We ran r2SCAN on O<sub>3</sub>SrTc [Cmc2<sub>1</sub>] and found that its unit cell volume is 1007 Å³ and its number of atoms in the cell is 80.
We ran r2SCAN on KNbO<sub>9</sub>Rb<sub>2</sub>Ta<sub>2</sub> [P3m1] and found that its unit cell volume (15 atoms) is 197.8 Å³.
When Ba<sub>2</sub>InSmTe<sub>5</sub> [Cmc2<sub>1</sub>] is calculated with r2SCANh, the volume of the conventional unit cell is 1351 Å³, the number of formula units Z is 4 and the volume per atom is 37.53 Å³.
We ran r2SCAN on PPt<sub>5</sub>W [P4/mmm] and found that its cell volume (7 atoms) is 107.5 Å³.
We ran WC on CGaNSi [P3m1] and found that its unit cell volume is 43.96 Å³ and its number of atoms in the cell is 4.
We ran r2SCAN+D4 on ClF<sub>4</sub>P [Cmcm] and found that its unit-cell volume is 396.0 Å³ and its number of formula units Z is 4.
We ran r2SCAN on O<sub>6</sub>Pb<sub>2</sub>TeZn [C2/m] and found that its conventional cell volume (20 atoms) is 257.6 Å³ and its volume per atom is 12.88 Å³.
We ran LAK on hexagonal B<sub>2</sub>Re [P6<sub>3</sub>/mmc] and found that its cell volume V (Z = 2) is 55.27 Å³.
We ran PBEsol on HgO [P63mc] and found that its unit cell volume (Z = 2) is 68.61 Å³.
When RuTa<sub>4</sub> [I4/m] is calculated with r2SCAN, the volume of the conventional unit cell is 170.1 Å³ and the number of atoms in the cell is 10.
When GaS [Fm-3m] is calculated with r2SCAN, the cell volume is 141.7 Å³ and the number of formula units Z is 4.
When Sr7HfN6 [Pbcn] is calculated with r2SCAN, the cell volume V is 1126 Å³ and the number of atoms in the cell is 56.